Calculated properties

compound  symmetry  theory  total magnetic moment per formula unit [μB]
PdInSb  F-43m  r2SCAN+rVV10  0.00
YAgOTe  P4/nmm  DFT-r2SCAN  0.00
AcNiGe  P4/nmm  DFT-r2SCAN  0.00
Mn2C  Pnnm  DFT-r2SCAN  5.31